First-principles data

[r2SCAN with HSE06 band edges] SrZn2(AsO4)2 (space group No. 14), As-on-Zn antisite defect, site 4e, (x, y, z) = (0.43, 0.07, 0.72), μ limit with the lowest defect E_form (remark: further charges may be stable): defect formation energy E^f for a mid-gap Fermi level = 1.15 eV
[r2SCAN+rVV10 with HSE06 band edges] Tl3Cu3Ta2S8 (space group No. 5), Eu at the Cu position, 4c site (0.13, 0.25, 0.68), most favorable growth conditions for this defect: defect formation energy E^f for a mid-gap Fermi level = 1.85 eV
[r2SCAN with HSE06 band edges] α-CuInSe2, Cu vacancy, growth conditions most conducive to defect formation: defect formation energy E^f for a mid-gap Fermi level = 0.09 eV
[r2SCAN+rVV10 with HSE06 band edges] Cu2CdGeTe2Se2 (space group No. 5), Se-on-Te antisite defect, growth conditions most conducive to defect formation: defect formation energy E^f for a mid-gap Fermi level = 0.01 eV
[r2SCAN with HSE06 band edges] Bi3Ga5O12 (space group No. 230), native Ga interstitial, growth conditions most conducive to defect formation (remark: further charges may be stable): defect formation energy E^f for a mid-gap Fermi level = 4.10 eV
[r2SCAN with HSE06 band edges] chalcopyrite GaAlP2, Ga-on-Al antisite defect, growth conditions most conducive to defect formation: defect formation energy E^f for a mid-gap Fermi level = 0.01 eV
[r2SCAN with HSE06 band edges] LaTa3O9 (space group No. 62), La vacancy, growth conditions most conducive to defect formation: defect formation energy E^f for a mid-gap Fermi level = 1.98 eV
[r2SCAN with HSE06 band edges] AlVO4 (space group No. 2), N at the O position, 2i site at (0.16, 0.37, 0.67), under the growth conditions most favorable for the defect (remark: further charges may be stable): defect formation energy E^f for a mid-gap Fermi level = 3.99 eV
[r2SCAN with HSE06 band edges] Zn3BeSe4 (space group No. 215), Ni at the Zn position, growth conditions most conducive to defect formation: defect formation energy E^f for a mid-gap Fermi level = 0.44 eV
[r2SCAN with HSE06 band edges] 6H-perovskite Ba3MgSb2O9, Ba vacancy, 4f position, fractional coordinates 1/3, 2/3, 0.09, growth conditions that best promote this defect: defect formation energy E^f for a mid-gap Fermi level = 1.42 eV
[r2SCAN with HSE06 band edges] ErPO4 (space group No. 141), Mg at the Er position, growth conditions most conducive to defect formation (remark: further charges may be stable): defect formation energy E^f for a mid-gap Fermi level = -0.63 eV
[r2SCAN with HSE06 band edges] CaMgGe2O6 (space group No. 15), F at the O position, 8f (0.14, 0.26, 0.66), growth conditions giving the lowest defect formation energy: defect formation energy E^f for a mid-gap Fermi level = 0.28 eV